| Compound | Space group | Case | Theory | Result |
|---|---|---|---|---|
| double perovskite NdO6Sr2Ta | - | Ta on the Nd site, in the growth that favours it most | r²SCAN with HSE06 band edges | defect formation energy of the +2 charge state for EF at the valence band edge -7.50 eV; defect formation energy of the +1 charge state for EF at the valence band edge -3.05 eV; defect formation energy of the 0 charge state for EF at the valence band edge 2.13 eV; defect formation energy of the -1 charge state for EF at the valence band edge 7.06 eV; defect formation energy of the -2 charge state for EF at the valence band edge 12.61 eV |
| As2O6Sr | P-31m | As monovacancy, in the growth that favours it most | r²SCAN with HSE06 band edges | defect formation energy of the +1 charge state for EF at the valence band edge 6.71 eV; defect formation energy of the 0 charge state for EF at the valence band edge 8.11 eV; defect formation energy of the -1 charge state for EF at the valence band edge 10.70 eV; defect formation energy of the -2 charge state for EF at the valence band edge 14.52 eV; defect formation energy of the -3 charge state for EF at the valence band edge 18.45 eV |